{"compound": "trigonal NiGe₄", "space_group": "P3₁21, No. 152", "method": "DFT-r2SCAN", "cell volume V [Å³]": 250.2, "number of formula units Z": 3}
{"compound": "tetragonal Ba₂Ag₂Pd₂Sb₃", "space_group": "I4̄m2, No. 119", "method": "DFT-PBEsol", "cell volume V (Z = 2) [Å³]": 473.8, "volume per atom [Å³]": 26.32}
{"compound": "BaRu2O5", "space_group": "Cmmm", "method": "DFT-r2SCAN", "cell volume V (Z = 2) [Å³]": 197.9}
{"compound": "orthorhombic CdZnO₂", "space_group": "Cmmm, No. 65", "method": "DFT (LDA)", "cell volume V [Å³]": 226.7, "number of atoms in the cell": 16}
{"compound": "monoclinic Mn₂Cu₃", "space_group": "C2/m, No. 12", "method": "DFT-PBEsol", "cell volume V (Z = 2) [Å³]": 119.3}
{"compound": "Mg4S2SeTe", "space_group": "Amm2", "method": "SevenNet-0+D3(BJ) (machine-learned potential)", "cell volume V [Å³]": 407.5, "number of formula units Z": 2}
{"compound": "rhombohedral Cu₆Zn₈Si", "space_group": "R3̄, No. 148", "method": "DFT-r2SCAN", "cell volume V (hexagonal axes, 45 atoms) [Å³]": 629.1}
{"compound": "orthorhombic CdSr₂RhO₅", "space_group": "Immm, No. 71", "method": "DFT-r2SCAN", "cell volume V [Å³]": 255.7, "number of atoms in the cell": 18, "volume per atom [Å³]": 14.21}
{"compound": "tetragonal V₅CrRu₄", "space_group": "P4/mmm, No. 123", "method": "optPBE-vdW", "cell volume V [Å³]": 133.7, "number of formula units Z": 1}
{"compound": "orthorhombic K₂AgCl", "space_group": "Cmcm, No. 63", "method": "DFT-PBEsol", "cell volume V [Å³]": 528.4, "number of formula units Z": 4, "volume per atom [Å³]": 33.03}
{"compound": "Cu2ZnSnSe2S2", "space_group": "Pmn21", "method": "DFT-PBEsol", "cell volume V (Z = 2) [Å³]": 335.6, "volume per atom [Å³]": 20.97}
{"compound": "orthorhombic tungsten disilicide", "space_group": "Fmmm, No. 69", "method": "DFT-PBE", "cell volume V (Z = 4) [Å³]": 164.1}